* KMgFe2Cl8 (space group C2/m): r²SCAN+U+rVV10 ΔE_hull 88 meV atom⁻¹, D(EF) 0.74 per eV per atom, band value of the electronic specific heat coefficient 20.8 mJ/(mol K²), calculated density 2.43 g cm⁻³
* ZrPtRuZn (space group F-43m): PBEsol+DMFT Sommerfeld coefficient γ 1.168 mJ/(mol K²)
* Sc2AgSn (space group Fm-3m): r²SCAN lowest optical-branch frequency at the BZ center (negative for an imaginary mode) 85.92 cm-1, average linear thermal expansion coefficient at 300 K 14.12 ppm/K, mode-averaged Grüneisen parameter at T = 300 K 1.845, isobaric heat capacity at 300 K 100.36 J/(mol K), entropy at 298.15 K 164.60 J/(mol K)
* CaPbMnCl6 (space group P-31c): r²SCAN+U+rVV10 isochoric molar heat capacity at 50 K 87.3 J/(mol K), isochoric molar heat capacity at 100 K 157.5 J/(mol K), isochoric molar heat capacity at 200 K 202.5 J/(mol K), isochoric molar heat capacity at 298 K 214.2 J/(mol K), isochoric molar heat capacity at 600 K 221.4 J/(mol K), isochoric molar heat capacity at 1000 K 223.2 J/(mol K)